At the HSE06 with spin–orbit coupling level, cubic RhSi in P2₁3 shows an intrinsic carrier concentration at 300 K of 4e+20 cm⁻³, an intrinsic carrier concentration at 600 K of 4.5e+20 cm⁻³ and an intrinsic carrier concentration at 900 K of 5.3e+20 cm⁻³. According to DFT-PBE, BaMn₂P₂ in I4/mmm has an elastic stiffness constant C33 of 87.5 GPa, an elastic stiffness constant C44 of 34.4 GPa and an elastic stiffness constant C66 of 47.1 GPa. According to DFT-HSE06, Pt(HF₂)F₄ in C2/m has a calculated E_g of 2.09 eV. According to r2SCAN+U shifted to the HSE06 gap, Mn(HF₂)₂ in Fddd has a refractive index n_a at 589 nm of 1.49, a RI at 589 nm (along b) of 1.47 and an index of refraction along c at a wavelength of 589 nm of 1.42. According to DFT-r2SCAN, LaFe4Al8 in I4/mmm has a C11 of 254 GPa, a C12 of 32.0 GPa, a C13 of 34.6 GPa, a C33 of 257 GPa, a C44 of 61.4 GPa and a C66 of 69.3 GPa. At the DFT-r2SCAN level, MoN in P6₃/mmc shows a single-axis rms displacement u_rms (Mo, 0 K) of 0.030 Å and a single-axis rms displacement u_rms (N, 0 K) of 0.050 Å. According to r2SCAN+rVV10, BaAl2Te4 in P4/nbm has a nearest-neighbour Al–Te distance of 2.63 Å and a nearest-neighbour Ba–Te distance of 3.60 Å. According to r2SCAN+SOC, the (110) surface of Ba3Pb5 in Cmcm (14.0 Å film) has a work function φ of 2.81 eV. According to r2SCAN+rVV10, Tl₂Ac₂HfS₆ in C2/m has a mean Tl Bader volume of 32.5 Å^3, a mean Ac Bader volume of 25.0 Å^3, a mean Hf Bader volume of 12.6 Å^3 and a mean S Bader volume of 32.4 Å^3. According to DFT-r2SCAN, CePdSn in P6̄2m has a C11 of 138 GPa, a C12 of 52.1 GPa, a C13 of 69.9 GPa, a C33 of 141 GPa and a C44 of 47.9 GPa. At the r2SCAN+U level, ordered PuI₀.₅Cl₁.₅ in C2/m shows a net magnetization of 2.00 μB per atom. At the AM05 level, CaScZn₄ in F4̄3m (in the CaYZn₄ lattice) shows a density of states N(E) averaged over approximately E_F ± 0.2 eV of 0.531 states/eV per atom. At the vdW-DF-C09 level, a (101)-oriented surface of Zr₄Mn in I4/m (8.9-Å-thick slab) (remark: doubtful: it includes the strain energy of another functional's geometry) shows a surface energy σ of 2.35 J/m2. At the DFT (LDA) level, Zr4Ag3In in P4/mmm shows a volume per atom of 19.0 Å^3/atom. According to r2SCAN+rVV10, C16H18Au2Cl2S2 in P21/c has a volume per atom of 11.2 Å^3/atom. According to DFT-r2SCAN, NaAlO2 in P41212 has a gravimetric heat capacity at constant volume (298 K) of 0.875 J/g·K. At the DFT-HSE06 level, Te substituting for Br (Te_Br) (4-fold site) in CsBr₃ in Pnma (1 of 24 replaced) shows a change in cell volume per atom of 3.810 %. At the r2SCAN with HSE06 band edges level, a H interstitial defect (Hᵢ) in ZnWO₃F₂ in Cmcm shows a (+1/0) level relative to the valence band maximum of 4.08 eV, a donor ionization energy (+1/0) of 0.96 eV, an acceptor ionization energy (0/-1) of 4.97 eV and a (0/-1) level's depth below the conduction band minimum of 0.06 eV. According to DFT-r2SCAN, Sr₃Hg₂P₄ in C2/m has a K_0 of 54 GPa. At the PET-OMat-S (machine-learned potential) level, Co₂Pd₂Pt₃ in Imm2 shows a lowest zone-centre optic mode frequency (negative when imaginary) of 47.52 1/cm. At the r2SCANh level, Cu₁₆Al₁₅SbSe₁₆S₁₆ in C2 shows a calculated E_g (with SOC) of 1.84 eV, a density of 4.26 g/cm3 and an E_hull (compound itself excluded from the hull) of 32 meV per atom. According to DFT-HSE06, O vacancy in AlSiO3 in P-31m has a (+2/+1) level relative to the valence band maximum of 1.91 eV, a (+2/+1) level's depth below the conduction band minimum of 4.90 eV, a (+1/0) level relative to the valence band maximum of 2.18 eV, a donor ionization energy (+1/0) of 4.63 eV, an acceptor ionization energy (0/-1) of 5.88 eV and a (0/-1) level's depth below the conduction band minimum of 0.94 eV. At the DFT-r2SCAN level, MoNiRh in Imm2 shows a volume per atom of 13.2 Å^3/atom. At the DFT-HSE06 level, the (101) surface of MgCdGe2As4 in I-4 (ending in half a plane of As over Mg, from the bulk band edges) shows an E_vac − E_VBM of 4.85 eV.